r2SCAN+rVV10 run on amorphous Ge33Te40Se27 (remark: a learned potential made the glass) finished: vibrational contribution to the entropy at 300 K = 5.32 k_B per atom, energy of zero-point motion = 23.5 meV/atom
PBEsol+DMFT run on CoPt₃ (No. 221), (110) biaxial strain, ε∥ = +2%, ε⊥ = 0 finished: electronic specific-heat coefficient γ = 89.48 mJ/(mol K²)
PBEsol+DMFT run on Ca₃Co₄Ga₂ (001) surface (No. 12), d_slab = 7.7 Å finished: electronic specific-heat coefficient γ = 170.01 mJ/(mol K²)
DFT (r2SCAN) run on Sc₈Ni₂Pt (No. 12) finished: E_hull = 2 meV/atom, atomisation energy per atom = 4.76 eV per atom, DOS at the Fermi level = 0.67 per eV per atom, bare Sommerfeld coefficient = 17.4 mJ/(mol K²), crystallographic density Dx = 5.10 g/cc, energy of formation including the spin-orbit interaction = -0.470 eV per atom